Simulation summary

Crystal; Symmetry; Theory; Result
CaAl2Si2-type BaCd2As2; P-3m1; PET-OMAD-S (machine-learned potential); "volume of the unit cell 133.8 Å³; number of atoms in the cell 5; volume per atom 26.76 Å³"
Th3RuAsO5; P4/nmm; DFT (r2SCAN); volume of the unit cell (20 atoms) 312.0 Å³
Ba3CaFe2O9; P-3m1; DFT (r2SCAN); "volume of the unit cell 196.8 Å³; number of atoms in the cell 15; volume per atom 13.12 Å³"
SnZr2Pb3O9; Amm2; SevenNet-l3i5 (machine-learned potential); "volume of the unit cell (30 atoms) 447.8 Å³; volume per atom 14.93 Å³"